We ran DFT-r2SCAN on hexagonal Zr3Re3Si2B [P-62m, #189] and found that its unit cell volume is 137.1 Å³, its number of atoms in the cell is 9 and its volume per atom is 15.23 Å³.
When tetragonal YMn2Si2 [I4/mmm, #139] is calculated with DFT-r2SCAN, the volume of the conventional unit cell (10 atoms) is 158.0 Å³ and the volume per atom is 15.80 Å³.